Ba2BeN2 in I4/mmm, +0.75% uniaxial strain along [100] | PBEsol+D3(BJ) | softest optical mode frequency at q = 0 (negative if unstable): 57.46 cm⁻¹